formula  symmetry  case  theory  site-averaged isomer shift δ$_{IS}$ referenced to a ¹⁸⁹Ir source [mm/s]
Os$_{3}$Si$_{2}$V$_{2}$  R3m  recoil-free γ-ray resonance absorption by osmium-189  DFT-r2SCAN  -0.29